[r2SCAN+U] CuRuO4 (Pnc2): hull distance = 54 meV per atom, DOS at the Fermi level = 0.37 per eV per atom, unenhanced Sommerfeld coefficient γ = 5.22 mJ/(mol K²), mass density = 6.25 g/cm³
[r2SCAN+U] Zn2Ni3O8 (P63mc): molar heat capacity at constant volume at 50 K = 21 J/(mol K), molar heat capacity at constant volume at 100 K = 72 J/(mol K), molar heat capacity at constant volume at 200 K = 166 J/(mol K), molar heat capacity at constant volume at 298 K = 228 J/(mol K), molar heat capacity at constant volume at 600 K = 294 J/(mol K), molar heat capacity at constant volume at 1000 K = 313 J/(mol K)